Calculated properties

rVV10 predicts that Pb2Pd (I4/mcm, no. 140) has a volume of the unit cell (12 atoms) of 300.5 Å³ and a volume per atom of 25.04 Å³.